Simulation summary

[r²SCAN] orthorhombic disodium tellurate in Pbcn: avg. Bader charge (Na) = 0.88 e, avg. Bader charge (Te) = 3.35 e, avg. Bader charge (O) = -1.28 e
[r²SCAN] monoclinic Lu11Y5O24 in C2: avg. Bader charge (Lu) = 2.18 e, avg. Bader charge (Y) = 2.22 e, avg. Bader charge (O) = -1.46 e
[r²SCAN] monoclinic Y2V4Al3N3 in C2/c: avg. Bader charge (Y) = 1.65 e, avg. Bader charge (V) = 1.03 e, avg. Bader charge (Al) = -0.69 e, avg. Bader charge (N) = -1.79 e
[r²SCAN] tetragonal CoNiZn2 in P4/mmm: avg. Bader charge (Co) = -0.04 e, avg. Bader charge (Ni) = -0.26 e, avg. Bader charge (Zn) = 0.15 e
[r²SCAN] orthorhombic Pt6Zn5Al in Immm: avg. Bader charge (Pt) = -0.91 e, avg. Bader charge (Zn) = 0.66 e, avg. Bader charge (Al) = 2.19 e
[r²SCAN] tetragonal SrPdGe in I4_1md: avg. Bader charge (Sr) = 1.41 e, avg. Bader charge (Pd) = -0.92 e, avg. Bader charge (Ge) = -0.49 e
[r²SCAN] Ti4WIr5 in P4/mmm: avg. Bader charge (Ti) = 1.52 e, avg. Bader charge (W) = 0.96 e, avg. Bader charge (Ir) = -1.41 e
[r²SCAN+rVV10] monoclinic C2H4F2O6Pb2S2 in C2/c: avg. Bader charge (Pb) = 1.60 e, avg. Bader charge (H) = 0.10 e, avg. Bader charge (C) = -0.14 e, avg. Bader charge (O) = -1.40 e, avg. Bader charge (S) = 3.35 e, avg. Bader charge (F) = -0.80 e